Computed values

| formula | symmetry | theory | result |
|---|---|---|---|
| La6Sb2TeS3 | C2/m | r2SCAN+rVV10 | density of states at the Fermi level with spin-orbit coupling 0.42 per eV per atom |
| Fe4Ir2AlSi | P-4m2 | r2SCAN | density of states at the Fermi level with spin-orbit coupling 0.51 per eV per atom; cohesive energy Ec including the spin-orbit interaction 5.33 eV/atom |
| MgPtSi2 | P21/m | r2SCAN | density of states at the Fermi level with spin-orbit coupling 0.28 per eV per atom; cohesive energy Ec including the spin-orbit interaction 4.51 eV/atom |
| CaAuIn2 | Cmcm | r2SCAN | density of states at the Fermi level with spin-orbit coupling 0.28 per eV per atom |
| Cu2HgGeTe2Se2 | C2 | r2SCAN+rVV10 | density of states at the Fermi level with spin-orbit coupling 0.01 per eV per atom |
| Ba3PaTi2O9 | P-3m1 | r2SCAN | density of states at the Fermi level with spin-orbit coupling 0.24 per eV per atom |
| Pu2Pt2Sn | P4/mbm | r2SCAN | density of states at the Fermi level with spin-orbit coupling 1.42 per eV per atom |
| K2PuPd3H12 | R-3m | r2SCAN | density of states at the Fermi level with spin-orbit coupling 0.18 per eV per atom |
| VIr2Pt | Ama2 | r2SCAN | density of states at the Fermi level with spin-orbit coupling 0.65 per eV per atom; cohesive energy Ec including the spin-orbit interaction 6.13 eV/atom |
| PtTeS | P3m1 | r2SCAN+rVV10 | density of states at the Fermi level with spin-orbit coupling 0.22 per eV per atom |
| HfAu9 | C2/m | r2SCAN | density of states at the Fermi level with spin-orbit coupling 0.35 per eV per atom |
| Ca3Au7Ge4 | Imm2 | r2SCAN | density of states at the Fermi level with spin-orbit coupling 0.35 per eV per atom |
| Ti4Ir3 | P-1 | r2SCAN | density of states at the Fermi level with spin-orbit coupling 0.52 per eV per atom; cohesive energy Ec including the spin-orbit interaction 6.25 eV/atom |
| La2Ir2CuSi3 | Amm2 | r2SCAN | density of states at the Fermi level with spin-orbit coupling 0.46 per eV per atom; cohesive energy Ec including the spin-orbit interaction 5.74 eV/atom |
| Ti4Ir2Zn3 | C2/m | r2SCAN | density of states at the Fermi level with spin-orbit coupling 0.71 per eV per atom; cohesive energy Ec including the spin-orbit interaction 4.49 eV/atom |
| La2Pt4Ga3Ge | P-4m2 | r2SCAN | density of states at the Fermi level with spin-orbit coupling 0.52 per eV per atom |
| TaIr4Al3 | P4/mmm | r2SCAN | density of states at the Fermi level with spin-orbit coupling 0.21 per eV per atom; cohesive energy Ec including the spin-orbit interaction 6.44 eV/atom |
| Sc5Au | C2/m | r2SCAN | density of states at the Fermi level with spin-orbit coupling 0.89 per eV per atom |
| SrPd2Au10 | Fmmm | r2SCAN | density of states at the Fermi level with spin-orbit coupling 0.30 per eV per atom |
| SrPd5Sb2 | Immm | r2SCAN | density of states at the Fermi level with spin-orbit coupling 0.52 per eV per atom |
| cubic pyrochlore Cd2Re2O7 | - | r2SCAN | density of states at the Fermi level with spin-orbit coupling 0.23 per eV per atom |
| LaAu5 | F-43m | r2SCAN | density of states at the Fermi level with spin-orbit coupling 0.51 per eV per atom |
| Th8HfS17 | C2/m | r2SCAN | density of states at the Fermi level with spin-orbit coupling 0.25 per eV per atom |
| ScCoSn3 | Cmmm | r2SCAN | density of states at the Fermi level with spin-orbit coupling 0.49 per eV per atom |
| ZrIrPt2 | P4/mmm | r2SCAN | density of states at the Fermi level with spin-orbit coupling 0.68 per eV per atom; cohesive energy Ec including the spin-orbit interaction 6.53 eV/atom |
| Sc3Pt2In | P4/mmm | r2SCAN | density of states at the Fermi level with spin-orbit coupling 0.55 per eV per atom |
| HfZnGa2 | P4/mmm | r2SCAN | density of states at the Fermi level with spin-orbit coupling 0.24 per eV per atom |
| Ni2IrZn8 | Cmmm | r2SCAN | density of states at the Fermi level with spin-orbit coupling 0.40 per eV per atom; cohesive energy Ec including the spin-orbit interaction 2.64 eV/atom |
| La2Ag3Au2 | C2/m | r2SCAN | density of states at the Fermi level with spin-orbit coupling 0.57 per eV per atom |
| Cs3KPu2Br9 | C2/m | r2SCAN+rVV10 | density of states at the Fermi level with spin-orbit coupling 0.45 per eV per atom |
| Ba2Ag5AmS6 | C2/m | r2SCAN | density of states at the Fermi level with spin-orbit coupling 0.18 per eV per atom |
| ZrIrZn2 | Pmmn | r2SCAN | density of states at the Fermi level with spin-orbit coupling 0.38 per eV per atom; cohesive energy Ec including the spin-orbit interaction 4.29 eV/atom |